Simulation summary

tetragonal BaSi2P2 (space group P42mc), holes; HSE06+SOC; (S²σ/τ)_max at T = 900 K subject to abs(S) ≥ 100 μV/K: 11 ×10¹⁰ W/(m K² s)
tetragonal KNaNdTaO5 (space group P4/nmm), electrons; DFT-HSE06; peak τ-scaled power factor σS²/τ at room temperature: 4.4 ×10¹⁰ W/(m K² s); peak τ-scaled power factor σS²/τ at 600 K: 12 ×10¹⁰ W/(m K² s); peak τ-scaled power factor σS²/τ at 900 K: 20 ×10¹⁰ W/(m K² s)
monoclinic Ba2BiSbO6 (space group C2/m), holes; r²SCAN+SOC; peak τ-scaled power factor σS²/τ at room temperature: 21 ×10¹⁰ W/(m K² s); peak τ-scaled power factor σS²/τ at 600 K: 46 ×10¹⁰ W/(m K² s); peak τ-scaled power factor σS²/τ at 900 K: 64 ×10¹⁰ W/(m K² s)
orthorhombic SrHfO3 (space group Cmcm), electrons; r²SCAN+SOC; peak τ-scaled power factor σS²/τ at room temperature: 6.3 ×10¹⁰ W/(m K² s); peak τ-scaled power factor σS²/τ at 600 K: 24 ×10¹⁰ W/(m K² s); peak τ-scaled power factor σS²/τ at 900 K: 49 ×10¹⁰ W/(m K² s)
orthorhombic TiO2 (space group Pnma), electrons; r²SCAN+SOC; peak τ-scaled power factor σS²/τ at room temperature: 13 ×10¹⁰ W/(m K² s); peak τ-scaled power factor σS²/τ at 600 K: 29 ×10¹⁰ W/(m K² s); peak τ-scaled power factor σS²/τ at 900 K: 41 ×10¹⁰ W/(m K² s)
tetragonal Ca3ZnO4 (space group P4/mmm), holes; HSE06+SOC; peak τ-scaled power factor σS²/τ at room temperature: 38 ×10¹⁰ W/(m K² s); peak τ-scaled power factor σS²/τ at 600 K: 63 ×10¹⁰ W/(m K² s); peak τ-scaled power factor σS²/τ at 900 K: 76 ×10¹⁰ W/(m K² s)
trigonal GaGeAsS (space group P3m1), electrons; HSE06+SOC; peak τ-scaled power factor σS²/τ at room temperature: 27 ×10¹⁰ W/(m K² s); peak τ-scaled power factor σS²/τ at 600 K: 70 ×10¹⁰ W/(m K² s); peak τ-scaled power factor σS²/τ at 900 K: 110 ×10¹⁰ W/(m K² s)
hexagonal Y2AgAuO4 (space group P-6m2), holes; r²SCAN+SOC; peak τ-scaled power factor σS²/τ at room temperature: 38 ×10¹⁰ W/(m K² s); peak τ-scaled power factor σS²/τ at 600 K: 52 ×10¹⁰ W/(m K² s); peak τ-scaled power factor σS²/τ at 900 K: 58 ×10¹⁰ W/(m K² s)
N2O4 (space group P-1), electrons; r²SCAN+SOC; peak τ-scaled power factor σS²/τ at room temperature: 12 ×10¹⁰ W/(m K² s); peak τ-scaled power factor σS²/τ at 600 K: 24 ×10¹⁰ W/(m K² s); peak τ-scaled power factor σS²/τ at 900 K: 27 ×10¹⁰ W/(m K² s)
trigonal Na2GeTeO6 (space group P-31c), holes; HSE06+SOC (remark: The holes are so heavy that they may hop rather than move in bands, which the calculation assumes); peak τ-scaled power factor σS²/τ at room temperature: 11 ×10¹⁰ W/(m K² s); peak τ-scaled power factor σS²/τ at 600 K: 11 ×10¹⁰ W/(m K² s); peak τ-scaled power factor σS²/τ at 900 K: 10 ×10¹⁰ W/(m K² s)
monoclinic Sr(SCN)2 (space group C2/c), electrons; r²SCAN+SOC; peak τ-scaled power factor σS²/τ at room temperature: 21 ×10¹⁰ W/(m K² s); peak τ-scaled power factor σS²/τ at 600 K: 31 ×10¹⁰ W/(m K² s); peak τ-scaled power factor σS²/τ at 900 K: 38 ×10¹⁰ W/(m K² s)
BaAg2SnS4 (space group I222), electrons; r²SCAN+SOC (remark: The undoped crystal's own electrons and holes change the coefficient by 10 μV/K or more up to 10¹⁸ per cm³ at 900 K, and the second set's often at heavier doping and lower temperature too. Those values hang on the gap, and on giving electrons and holes the same relaxation time. r2SCAN usually makes a gap too narrow. HSE06 gives these bands a gap of 1.38 eV); peak τ-scaled power factor σS²/τ at room temperature: 2.4 ×10¹⁰ W/(m K² s); peak τ-scaled power factor σS²/τ at 600 K: 6.3 ×10¹⁰ W/(m K² s); peak τ-scaled power factor σS²/τ at 900 K: 10 ×10¹⁰ W/(m K² s)
Tm2NiAs2 (space group P63/mmc), holes; r²SCAN+SOC (remark: The undoped crystal's own electrons and holes change the coefficient by 10 μV/K or more up to 10²¹ per cm³ at 300 K, up to 10²¹ at 600 K and up to 10²¹ at 900 K, and the second set's often at heavier doping and lower temperature too. Those values, of which some even have their sign reversed, hang on the overlap, and on giving electrons and holes the same relaxation time. r2SCAN can close a real gap. In the DFT code and without spin-orbit coupling, HSE06 gives these bands no gap); peak τ-scaled power factor σS²/τ at room temperature: 0.0025 ×10¹⁰ W/(m K² s)
orthorhombic Na2S·5H2O (space group Cmcm), holes; r²SCAN+SOC (remark: The holes are so heavy that they may hop rather than move in bands, which the calculation assumes); peak τ-scaled power factor σS²/τ at room temperature: 13 ×10¹⁰ W/(m K² s); peak τ-scaled power factor σS²/τ at 900 K: 14 ×10¹⁰ W/(m K² s)
monoclinic Pb3ZrTi2O9 (space group Cm), electrons; HSE06+SOC; peak τ-scaled power factor σS²/τ at room temperature: 14 ×10¹⁰ W/(m K² s); peak τ-scaled power factor σS²/τ at 600 K: 32 ×10¹⁰ W/(m K² s); peak τ-scaled power factor σS²/τ at 900 K: 47 ×10¹⁰ W/(m K² s)
tetragonal Mg2AuAlSe4 (space group I-42m), electrons; HSE06+SOC; peak τ-scaled power factor σS²/τ at room temperature: 1.7 ×10¹⁰ W/(m K² s); peak τ-scaled power factor σS²/τ at 600 K: 4.7 ×10¹⁰ W/(m K² s); peak τ-scaled power factor σS²/τ at 900 K: 8.3 ×10¹⁰ W/(m K² s)
monoclinic AgAuP3 (space group C2/m), holes; r²SCAN+SOC (remark: The undoped crystal's own electrons and holes change the coefficient by 10 μV/K or more up to 10¹⁸ per cm³ at 300 K, up to 10¹⁹ at 600 K and up to 10²⁰ at 900 K, and the second set's often at heavier doping and lower temperature too. Those values, of which some even have their sign reversed, hang on the gap, and on giving electrons and holes the same relaxation time. r2SCAN usually makes a gap too narrow. HSE06 gives these bands a gap of 0.56 eV); (S²σ/τ)_max at T = 600 K subject to abs(S) ≥ 100 μV/K: 10 ×10¹⁰ W/(m K² s); (S²σ/τ)_max at T = 900 K subject to abs(S) ≥ 100 μV/K: 23 ×10¹⁰ W/(m K² s)
BaAg2GeSe2S2 (space group C2), electrons; r²SCAN+SOC (remark: The undoped crystal's own electrons and holes change the coefficient by 10 μV/K or more up to 10¹⁸ per cm³ at 900 K, and the second set's often at heavier doping and lower temperature too. Those values hang on the gap, and on giving electrons and holes the same relaxation time. r2SCAN usually makes a gap too narrow. HSE06 gives these bands a gap of 1.29 eV); (S²σ/τ)_max at T = 600 K subject to abs(S) ≥ 100 μV/K: 14 ×10¹⁰ W/(m K² s)
tetragonal Hf3Ni4Sb4 (space group I-42m), holes; r²SCAN+SOC (remark: The undoped crystal's own electrons and holes change the coefficient by 10 μV/K or more up to 10¹⁸ per cm³ at 600 K and up to 10¹⁹ at 900 K, and the second set's often at heavier doping and lower temperature too. Those values, of which some even have their sign reversed, hang on the gap, and on giving electrons and holes the same relaxation time. HSE06 gives these bands a gap of 0.84 eV); peak τ-scaled power factor σS²/τ at room temperature: 28 ×10¹⁰ W/(m K² s); peak τ-scaled power factor σS²/τ at 600 K: 54 ×10¹⁰ W/(m K² s); peak τ-scaled power factor σS²/τ at 900 K: 66 ×10¹⁰ W/(m K² s)
cubic Mg5Pd10Si16 (space group F-43m), electrons; HSE06+SOC; peak τ-scaled power factor σS²/τ at room temperature: 25 ×10¹⁰ W/(m K² s); peak τ-scaled power factor σS²/τ at 600 K: 20 ×10¹⁰ W/(m K² s); peak τ-scaled power factor σS²/τ at 900 K: 13 ×10¹⁰ W/(m K² s)
rhombohedral Li6UO6 (space group R-3m), electrons; r²SCAN+SOC (remark: The undoped crystal's own electrons and holes change the coefficient by 10 μV/K or more up to 10¹⁸ per cm³ at 900 K, and the second set's often at heavier doping and lower temperature too. Those values hang on the gap, and on giving electrons and holes the same relaxation time. r2SCAN usually makes a gap too narrow. HSE06 gives these bands a gap of 3.70 eV; The electrons are so heavy that they may hop rather than move in bands, which the calculation assumes); peak τ-scaled power factor σS²/τ at room temperature: 0.34 ×10¹⁰ W/(m K² s); peak τ-scaled power factor σS²/τ at 600 K: 0.17 ×10¹⁰ W/(m K² s); peak τ-scaled power factor σS²/τ at 900 K: 0.12 ×10¹⁰ W/(m K² s)
CuAu-ordered Ga0.5Al0.5As (space group P-4m2), electrons; HSE06+SOC; (S²σ/τ)_max at room temperature subject to abs(S) ≥ 100 μV/K: 5.2 ×10¹⁰ W/(m K² s); (S²σ/τ)_max at T = 600 K subject to abs(S) ≥ 100 μV/K: 40 ×10¹⁰ W/(m K² s)
BaSn2 (space group P-3m1), electrons; r²SCAN+SOC (remark: The undoped crystal's own electrons and holes change the coefficient by 10 μV/K or more up to 10²⁰ per cm³ at 300 K, up to 10²⁰ at 600 K and up to 10²⁰ at 900 K, and the second set's often at heavier doping and lower temperature too. Those values, of which some even have their sign reversed, hang on the overlap, and on giving electrons and holes the same relaxation time. r2SCAN can close a real gap. HSE06 gives these bands no gap); peak τ-scaled power factor σS²/τ at room temperature: 27 ×10¹⁰ W/(m K² s); peak τ-scaled power factor σS²/τ at 600 K: 71 ×10¹⁰ W/(m K² s); peak τ-scaled power factor σS²/τ at 900 K: 110 ×10¹⁰ W/(m K² s)
tetragonal CuAlGeTe4 (space group I-4), holes; r²SCAN+SOC (remark: The undoped crystal's own electrons and holes change the coefficient by 10 μV/K or more up to 10¹⁸ per cm³ at 300 K, up to 10¹⁹ at 600 K and up to 10²⁰ at 900 K, and the second set's often at heavier doping and lower temperature too. Those values hang on the gap, and on giving electrons and holes the same relaxation time. r2SCAN usually makes a gap too narrow. HSE06 gives these bands a gap of 0.56 eV); (S²σ/τ)_max at room temperature subject to abs(S) ≥ 100 μV/K: 5.2 ×10¹⁰ W/(m K² s); (S²σ/τ)_max at T = 600 K subject to abs(S) ≥ 100 μV/K: 25 ×10¹⁰ W/(m K² s)
DyNiSb (space group F-43m), electrons; r²SCAN+SOC (remark: The undoped crystal's own electrons and holes change the coefficient by 10 μV/K or more up to 10¹⁹ per cm³ at 600 K and up to 10²⁰ at 900 K, and the second set's often at heavier doping and lower temperature too. Those values, of which some even have their sign reversed, hang on the gap, and on giving electrons and holes the same relaxation time. In the DFT code and without spin-orbit coupling, HSE06 gives these bands a gap of 0.45 eV); peak τ-scaled power factor σS²/τ at room temperature: 23 ×10¹⁰ W/(m K² s); peak τ-scaled power factor σS²/τ at 600 K: 58 ×10¹⁰ W/(m K² s); peak τ-scaled power factor σS²/τ at 900 K: 97 ×10¹⁰ W/(m K² s)
hexagonal BaI2 (space group P-62m), holes; r²SCAN+SOC; peak τ-scaled power factor σS²/τ at room temperature: 10 ×10¹⁰ W/(m K² s); peak τ-scaled power factor σS²/τ at 600 K: 18 ×10¹⁰ W/(m K² s); peak τ-scaled power factor σS²/τ at 900 K: 21 ×10¹⁰ W/(m K² s)
tetragonal Ba2InO3Br (space group P4/nmm), holes; r²SCAN+SOC; peak τ-scaled power factor σS²/τ at room temperature: 7.1 ×10¹⁰ W/(m K² s); peak τ-scaled power factor σS²/τ at 600 K: 13 ×10¹⁰ W/(m K² s); peak τ-scaled power factor σS²/τ at 900 K: 22 ×10¹⁰ W/(m K² s)
tetragonal Ba3Si4 (space group P42/mnm), electrons; HSE06+SOC; peak τ-scaled power factor σS²/τ at room temperature: 12 ×10¹⁰ W/(m K² s); peak τ-scaled power factor σS²/τ at 600 K: 26 ×10¹⁰ W/(m K² s); peak τ-scaled power factor σS²/τ at 900 K: 37 ×10¹⁰ W/(m K² s)
tetragonal LaYZn2As2O2 (space group P4mm), electrons; HSE06+SOC; peak τ-scaled power factor σS²/τ at room temperature: 12 ×10¹⁰ W/(m K² s); peak τ-scaled power factor σS²/τ at 600 K: 37 ×10¹⁰ W/(m K² s); peak τ-scaled power factor σS²/τ at 900 K: 67 ×10¹⁰ W/(m K² s)
monoclinic Y2Ag2Te3Se (space group Cm), holes; r²SCAN+SOC (remark: The undoped crystal's own electrons and holes change the coefficient by 10 μV/K or more up to 10¹⁸ per cm³ at 900 K, and the second set's often at heavier doping and lower temperature too. Those values hang on the gap, and on giving electrons and holes the same relaxation time. r2SCAN usually makes a gap too narrow. HSE06 gives these bands a gap of 1.23 eV); (S²σ/τ)_max at room temperature subject to abs(S) ≥ 100 μV/K: 2.4 ×10¹⁰ W/(m K² s); (S²σ/τ)_max at T = 600 K subject to abs(S) ≥ 100 μV/K: 7.9 ×10¹⁰ W/(m K² s)
hexagonal TlScS2 (space group P63/mmc), electrons; HSE06+SOC; peak τ-scaled power factor σS²/τ at room temperature: 22 ×10¹⁰ W/(m K² s); peak τ-scaled power factor σS²/τ at 600 K: 40 ×10¹⁰ W/(m K² s); peak τ-scaled power factor σS²/τ at 900 K: 58 ×10¹⁰ W/(m K² s)
PtSi3As2 (space group P1), electrons; r²SCAN+SOC (remark: The undoped crystal's own electrons and holes change the coefficient by 10 μV/K or more up to 10¹⁸ per cm³ at 600 K and up to 10¹⁹ at 900 K, and the second set's often at heavier doping and lower temperature too. Those values hang on the gap, and on giving electrons and holes the same relaxation time. r2SCAN usually makes a gap too narrow. HSE06 gives these bands a gap of 0.76 eV); peak τ-scaled power factor σS²/τ at room temperature: 14 ×10¹⁰ W/(m K² s); peak τ-scaled power factor σS²/τ at 600 K: 38 ×10¹⁰ W/(m K² s); peak τ-scaled power factor σS²/τ at 900 K: 58 ×10¹⁰ W/(m K² s)